Within DFT-r2SCAN, Cu3ZrSe4 in P-43m is found to have an electric field gradient V$_{zz}$ at Cu of -0.06 ×10²¹ V/m², a Cu-site field-gradient asymmetry parameter of 0.00, a magnitude of the Cu quadrupole coupling constant of 0.310 MHz, a highest nuclear quadrupole resonance frequency of copper of 0.155 MHz, an electric field gradient V$_{zz}$ at Zr of 0.00 ×10²¹ V/m² and an electric field gradient V$_{zz}$ at Se of -16.4 ×10²¹ V/m².

Within DFT-r2SCAN, the K$_{3}$SbS$_{4}$ (1 1 0) surface in I$\bar{4}$3m, cubic is found to have a surface energy γ of 0.26 J m-2.